Calculated properties

* Ba$_4$Bi$_2$O (P2$_1$/m): HSE06 + SOC undoped Seebeck coefficient (300 K) -437 μV/K, undoped Seebeck coefficient (600 K) -259 μV/K, undoped Seebeck coefficient (900 K) -178 μV/K
* HgGeSe (Pmn2$_1$): r2SCAN + SOC (remark: The undoped crystal's own electrons and holes change the coefficient by 10 μV/K or more up to 10¹⁹ per cm³ at 600 K and up to 10²⁰ at 900 K, and the second set's often at heavier doping and lower temperature too. Those values, of which some even have their sign reversed, hang on the gap, and on giving electrons and holes the same relaxation time. r2SCAN usually makes a gap too narrow. HSE06 gives these bands a gap of 0.45 eV) undoped Seebeck coefficient (c, 300 K) -48 μV/K, undoped Seebeck coefficient (c, 600 K) -58 μV/K, undoped Seebeck coefficient (c, 900 K) -74 μV/K